DFT results

| formula | symmetry | functional | density of states effective mass for electrons [m_0] | effective density of states in the conduction band at 300 K [cm⁻³] | energy separation to the next conduction band of the same spin [eV] | energy of the opposite-spin conduction band minimum above the CBM [eV] | DOS effective mass m*_DOS (holes) [m_0] | valence band effective density of states Nv at 300 K [cm⁻³] |
|---|---|---|---|---|---|---|---|---|
| KEuPO4 | Pnma | r2SCAN meta-GGA | 0.31 | 4.3e+18 | 0.89 | 0.35 | 45 | 7.7e+21 |